First-principles data

ordered In1.5Ga0.5O3 in Ia-3, N_O center / r2SCAN with HSE06 band edges / emission width at 300 K (hole capture at charge -1) 0.53 eV
Ag2HgSiS4 in I-42m, (001) surface / r2SCAN+rVV10 / surface ionization energy 5.23 eV
Al2Pt9Ti in P4/mmm / r2SCAN / unscreened plasma energy of free electrons 3.73 eV / lowest plasmon 21.70 eV / sunlight absorbed by an opaque piece 40 % / daylight through a 10 nm film 10 % / width of hyperbolic range 0.00 eV / mean interband ε2 from 800 to 2500 nm 31
ordered Ga0.5Al0.5Sb in P-4m2, V_Sb center, in the growth that favours it most / r2SCAN+rVV10 with HSE06 band edges / formation energy with Fermi level at valence band top (charge +2) 3.14 eV / formation energy with Fermi level at valence band top (charge +1) 2.55 eV / formation energy with Fermi level at valence band top (charge 0) 2.99 eV / formation energy with Fermi level at valence band top (charge -1) 3.59 eV / formation energy with Fermi level at valence band top (charge -2) 4.24 eV / formation energy with Fermi level at valence band top (charge -3) 4.97 eV
Mg3P16Te3 in Pmn21 / an independent-particle absorption spectrum (r2SCAN+rVV10, shifted to HSE06's gap) / calculated height of the onset of absorption above the band gap 0.01 eV / birefringence at 589 nm 0.730 / refractive index at 589 nm 3.24
V4As2CN in P-3m1 / PET-OMAD-S (machine-learned potential) / lowest optical phonon at the zone centre (negative if imaginary) 127.3 cm⁻¹
AlGa2Ta in I-4m2 / HSE06 / energy of formation -0.33 eV per atom
Sr2AgZn3Sn4 in P-4m2 / r2SCAN / states at the Fermi level 0.30 per eV per atom
V3Sn/Ga2AsSb(001) metal-semiconductor junction / r2SCAN with HSE06 band edges (remark: this method failed its lab check) / electron barrier 0.21 eV / hole barrier 0.20 eV
Co3MnO8 in R-3m, at 600 K / r2SCAN+U+rVV10 / lattice thermal conductivity within one 100 nm grain (a) 44 W/(m K) / lattice thermal conductivity within one 100 nm grain (b) 44 W/(m K) / lattice thermal conductivity within one 100 nm grain (c) 1.4 W/(m K)
NaAuIn2 in Cmcm / r2SCAN / quadrupole coupling size (In) 90.0 MHz / highest NQR line (In) 14.6 MHz
NiAgFr2F6 in I4/mmm / HSE06 / sizes of the largest moments within atomic spheres (Ni) 1.68 μB / sizes of the largest moments within atomic spheres (Ag) 0.55 μB